Calculated properties

| formula | symmetry | functional | average interband ε₂ between 800 and 2500 nm |
|---|---|---|---|
| Sc-Rh-Ga compound Sc5Rh2Ga5 | Immm, no. 71 | r2SCAN | 30 |
| Pt-Zn-Bi compound Pt6ZnBi | P4/mmm, no. 123 | r2SCAN | 35 |
| Pt6InSb (platinum indium antimonide) | P4/mmm, no. 123 | r2SCAN | 24 |
| Mn3Si (manganese silicide) | I4/mmm, no. 139 | r2SCAN | 25 |
| Hf-Zr-Ni compound Hf2ZrNi9 | P4/mmm, no. 123 | r2SCAN | 18 |
| Hf-Co-Ir compound Hf2CoIr | P4/mmm, no. 123 | r2SCAN | 23 |
| Nb6PtC4 (niobium platinum carbide) | Cmcm, no. 63 | r2SCAN | 47 |
| La6SnAs2Se3 | C2/m, no. 12 | r²SCAN+rVV10 | 4.6 |
| Sc6Sb3As2Se | C2/m, no. 12 | r2SCAN | 9.0 |
| La2Ir9B6 (lanthanum iridium boride) | P6/mmm, no. 191 | r2SCAN | 18 |
| ScMoB2 (scandium molybdenum boride) | Pmc21, no. 26 | r2SCAN | 11 |
| Y-Hf compound YHf | P-6m2, no. 187 | r2SCAN | 29 |